Calculated properties

Q: What does r2SCAN give for PtZn2Ga in C2/m?
A: The volume of the conventional unit cell is 248.2 Å³ and the number of formula units Z is 4.

Q: What does MS1 give for In<sub>2</sub>AlAs<sub>3</sub> in P-3m1?
A: The volume of the conventional unit cell is 127.9 Å³ and the number of atoms in the cell is 6.

Task: estimate the r2SCAN+D3(BJ)-ATM result for Pt2AuZn3 in P4/mmm.
Answer: volume of the conventional unit cell (6 atoms) 87.42 Å³ and volume per atom 14.57 Å³

Task: estimate the r2SCAN+U result for Gd<sub>4</sub>Mo<sub>4</sub>O<sub>11</sub> in Pbam.
Answer: volume of the conventional unit cell (76 atoms) 1031 Å³

Task: estimate the PBEsol result for Cr<sub>6</sub>C<sub>5</sub> in C2/m.
Answer: volume of the conventional unit cell 197.3 Å³ and number of formula units Z 2

Q: What does r2SCAN give for Pt<sub>9</sub>InSb<sub>2</sub> in P4/mmm?
A: The volume of the conventional unit cell is 197.5 Å³, the number of atoms in the cell is 12 and the volume per atom is 16.46 Å³.

Task: estimate the SevenNet-0 (machine-learned potential) result for lithium niobite (LiNbO<sub>2</sub>) in P6<sub>3</sub>/mmc.
Answer: volume of the conventional unit cell 79.41 Å³ and number of formula units Z 2

Q: What does r2SCAN give for indium monophosphide (InP) in I4/mcm?
A: The volume of the conventional unit cell is 335.7 Å³ and the number of atoms in the cell is 16.

Q: What does r2SCAN give for D022 NbPd3 in I4/mmm?
A: The volume of the conventional unit cell is 122.4 Å³ and the number of formula units Z is 2.

Task: estimate the LDA result for Ti2NP in R3m.
Answer: volume of the conventional unit cell (hexagonal axes) 139.2 Å³ and number of formula units Z 3

Q: What does PET-MAD-S 1.6 (machine-learned potential) give for frankdicksonite (barium difluoride)?
A: The volume of the conventional unit cell (Z = 4) is 237.3 Å³ and the volume per atom is 19.77 Å³.

Task: estimate the PBE result for zinc blende gallium bismide.
Answer: volume of the conventional unit cell 267.2 Å³ and number of atoms in the cell 8

Task: estimate the r2SCAN result for Hg3Zn3S4Te2 in Cm.
Answer: volume of the conventional unit cell (24 atoms) 615.7 Å³

Task: estimate the vdW-DF3-opt2 result for InSbS<sub>3</sub> in Cmc2<sub>1</sub>.
Answer: volume of the conventional unit cell 475.8 Å³, number of formula units Z 4 and volume per atom 23.79 Å³

Q: What does PBEsol give for PtNi<sub>6</sub> in C2/m?
A: The volume of the conventional unit cell is 156.3 Å³ and the number of formula units Z is 2.

Task: estimate the r2SCAN+rVV10 result for mercuric cyanamide (HgCN<sub>2</sub>) in P2<sub>1</sub>/c.
Answer: volume of the conventional unit cell (16 atoms) 240.3 Å³

Task: estimate the PET-MAD-S 1.6 (machine-learned potential) result for Ba<sub>2</sub>Ag<sub>3</sub>HgGa<sub>6</sub> in P-6m2.
Answer: volume of the conventional unit cell 266.5 Å³, number of formula units Z 1 and volume per atom 22.21 Å³

Task: estimate the r2SCAN result for MoTiSr2O6 in Fm-3m.
Answer: volume of the conventional unit cell 491.6 Å³ and number of atoms in the cell 40

Task: estimate the PET-MAD-S 1.6 (machine-learned potential) result for triniobium germanide (Nb<sub>3</sub>Ge) in Pm-3m.
Answer: volume of the conventional unit cell 68.80 Å³ and number of formula units Z 1

Task: estimate the SevenNet-0 (machine-learned potential) result for Sr<sub>4</sub>OSe<sub>3</sub> in P4/mmm.
Answer: volume of the conventional unit cell 226.1 Å³ and number of atoms in the cell 8

Q: What does PBEsol give for MgHgGe<sub>2</sub>P<sub>4</sub> in I-4?
A: The volume of the conventional unit cell is 351.7 Å³ and the number of formula units Z is 2.

Task: estimate the PBEsol result for YSc<sub>2</sub>Rh in Pnma.
Answer: volume of the conventional unit cell 357.8 Å³, number of atoms in the cell 16 and volume per atom 22.36 Å³

Task: estimate the PBEsol result for MgCeCu2 in P63/mmc.
Answer: volume of the conventional unit cell (Z = 2) 149.0 Å³

Task: estimate the r2SCAN+rVV10 result for Pb<sub>5</sub>Bi<sub>21</sub>MnThTe<sub>20</sub>Se<sub>4</sub>S<sub>4</sub> in Cm.
Answer: volume of the conventional unit cell 3684 Å³ and number of formula units Z 2

Q: What does r2SCAN give for CrZn2Al in P4/mmm?
A: The volume of the conventional unit cell (4 atoms) is 56.68 Å³ and the volume per atom is 14.17 Å³.

Task: estimate the PBEsol result for KPdS6Br in P312.
Answer: volume of the conventional unit cell 231.6 Å³ and number of atoms in the cell 9

Task: estimate the HSE06 result for Ti<sub>3</sub>MoN<sub>4</sub> in P-6m2.
Answer: volume of the conventional unit cell 76.64 Å³ and number of formula units Z 1

Task: estimate the r2SCAN result for VW2CoB3 in Cmcm.
Answer: volume of the conventional unit cell 275.2 Å³ and number of atoms in the cell 28

Task: estimate the HSE06 result for LaCo<sub>2</sub>AlO<sub>5</sub> in P2<sub>1</sub>.
Answer: volume of the conventional unit cell 482.8 Å³ and number of formula units Z 4

Q: What does r2SCAN give for Pd19Pt2Au6O30 in C2/m?
A: The volume of the conventional unit cell is 1475 Å³ and the number of atoms in the cell is 114.

Task: estimate the PBE result for Cu<sub>2</sub>ScAlO<sub>4</sub> in P-3m1.
Answer: volume of the conventional unit cell 93.55 Å³ and number of formula units Z 1

Task: estimate the PBEsol result for CuHfSn in P6<sub>3</sub>mc.
Answer: volume of the conventional unit cell (Z = 2) 107.6 Å³